Calculated properties

SmPtSi (space group I4_1md, #109), (101) surface / r2SCAN meta-GGA / surface energy: 1.48 J/m^2
ZrSnS3 (space group Pnma) / vdW-DF-cx / E_form: -1.19 eV/atom